MACE-MPA-0 (machine-learned potential) predicts that cubic perovskite VRbF3 has a volume of the unit cell of 77.81 Å³ and a number of formula units Z of 1. r2SCAN+U predicts that Zn5Be4Fe3Si6O24 (space group P1) has a volume of the unit cell of 469.1 Å³ and a number of atoms in the cell of 42. GGA-PBE predicts that Ga2B2Sb3P (space group #42) has a volume of the unit cell (32 atoms) of 687.2 Å³. LDA gives S (space group P42/mnm) a volume of the unit cell (4 atoms) of 81.67 Å³ and a volume per atom of 20.42 Å³. r²SCAN predicts that RuTiSi (space group #189) has a volume of the unit cell of 127.6 Å³ and a number of formula units Z of 3. r²SCAN gives Ba2CuAlF9 (space group P21) a volume of the unit cell of 363.0 Å³ and a number of atoms in the cell of 26. r²SCAN predicts that Co3IrGe6Te2 (space group P1) has a volume of the unit cell (24 atoms) of 426.7 Å³. GGA-PBE gives Hf3Sr2BaO9 (space group #164) a volume of the unit cell of 214.5 Å³ and a number of formula units Z of 1.